Simulation summary

| compound | space group | case | functional | remark | result | experiment |
|---|---|---|---|---|---|---|
| In₂Pd₂Ti | Pmmn | - | r2SCAN | - | hyperbolic window width 0.03 eV; average imaginary part of the interband relative permittivity (800–2500 nm) 35 | - |
| AlMoV₂ | Ama2 | - | HSE06 | - | calculated energy gap 0.00 eV | - |
| B₂Ta₂V | P4/mbm | - | r2SCAN | - | modulus of rigidity 210 GPa; elastic modulus (E) 503 GPa; transverse contraction ratio 0.20; density ρ 12.4 g/cm^3; bulk modulus B 278 GPa; universal anisotropy factor A_U 0.07 | - |
| AgNb₃O₈ | Ibam | tungsten on the niobium site, crystallographic position 8j, x/a = 0.24, y/b = 0.23, z/c = 0 | r²SCAN with HSE06 band edges | - | number of unpaired electrons in the +1 charge state 0.00; number of unpaired electrons in the 0 charge state 1 | - |
| HfZn2Si | P4/mmm | - | PBEsol | without LO-TO splitting | highest optical phonon frequency at Γ 309 1/cm | - |
| CaCsFI₃Rb | Imm2 | - | r2SCAN | - | E_form -2.35 eV/atom | - |
| AlGaPdRh | P4mm | - | r2SCAN | - | absorptive part of the interband relative permittivity at 0.5 eV 47; absorptive part of the interband relative permittivity at 0.75 eV 27; absorptive part of the interband relative permittivity at 1 eV 17; absorptive part of the interband relative permittivity at 1.25 eV 13; absorptive part of the interband relative permittivity at 1.5 eV 9.5; absorptive part of the interband relative permittivity at 2 eV 8.4 | - |
| Ce₃Pb₄Sn₃ | Cmmm | - | r2SCAN | - | density of states at the Fermi energy 0.61 per eV per atom | - |
| Al₂NOSc₄Zr₂ | I4/mmm | - | HSE06 | - | volume 16.9 Å^3/atom | - |
| rock salt SbSn | - | - | r2SCAN | with spin-orbit coupling | E_compound − E_competing phases 41 meV per atom | - |
| Rb3NaAg2As2 | Pm | - | r²SCAN+SOC | - | r2SCAN gap with SOC 1.21 eV | - |
| CaSnO3 | Pnma | (001) surface, ending in 2 O over O | r2SCAN | - | height of occupied surface states above the valence-band maximum (VBM) 0.40 eV; unoccupied surface-state depth (E_c − E_ss) 0.61 eV; average surface stress (f_xx + f_yy)/2 (positive in tension) 2.7 N/m | - |
| MoSSe | P6̄m2 | - | r²SCAN+rVV10 and r²SCAN | - | largest longitudinal piezoelectric stress constant 0.00 C/m²; maximum d_33 over all directions 0.0 pC/N; maximum shear piezoelectric response d_shear 0.1 pC/N; magnitude of the piezoelectric charge constant under hydrostatic pressure 0.0 pC/N; maximum g_33 over all directions 0.2 mV m/N; largest squared electromechanical coupling coefficient for thickness vibration 0.0 % | - |
| AlFe₄Ge | P3m1 | double counting: fixed, bands: pbesol, kelvin: 600 | PBEsol+DMFT at 600 K with a fixed double counting | - | magnetic-ion share of the DMFT DOS at the gap edge where that share is smaller (0 if gapless or if a wide band sets the gap) 0.00 %; mean long-time local moment on iron in dynamical mean-field theory 1.23 Bohr magnetons | - |
| samarium gallium garnet (Ga₅O₁₂Sm₃) | - | - | r2SCAN | - | bulk modulus 174 GPa | bulk modulus = 169.27 GPa (garnet, cubic, 293 K, adiabatic, from single-crystal elastic constants, ultrasonic pulse) |
| I₃InTl₂ | Immm | - | r²SCAN+SOC | - | VB spin splitting 0.00 meV; k-linear spin-splitting coefficient of the valence band 0.00 eV Å; conduction band spin-splitting energy 0.00 meV; conduction-band spin-splitting coefficient α 0.00 eV Å | - |
| AgI₆NaTe | R3 | - | r²SCAN+rVV10 | doubtful | directionally averaged hole effective mass (harmonic mean) 1.441 m_e | - |
| Sr2AgIn3Ga4 | P-4m2 | - | r2SCAN | - | calculated energy gap 0.00 eV | - |
| YAl3Ge3 | Cmc21 | - | r2SCAN | - | E_form -0.35 eV/atom | - |
| Pt₃RhTa₄ | C2/m | - | r2SCAN | - | Ta–Ta nearest-neighbor distance 2.79 Å; Pt–Pt nearest-neighbor distance 2.81 Å; NN Rh–Pt separation 2.81 Å | - |
| GdMn₃O₁₂V₄ | R3̄ | - | r²SCAN+U | - | magnetic moment 1.35 Bohr magnetons per atom | - |
| CaO₆Y₂Zr | R3 | calcium-on-yttrium antisite, position 3a, x/a = 0, y/b = 0, z/c = 0.72 | HSE06 | - | transition level ε(−1/0) measured from the VBM 0.76 eV; transition level ε(−1/0) measured down from the CBM 5.47 eV | - |
| ordered Ba₀.₅Ca₀.₅Ag₂ | P6/mmm | - | r2SCAN | - | bulk modulus 43 GPa | - |
| t-Se | - | - | r²SCAN+rVV10 | - | density ρ 4.88 g/cm^3; cohesive energy per atom 2.70 eV/atom | density = 4.8 g/cm³ (hexagonal, 300 K), cohesive energy = 54.3 kcal/mol |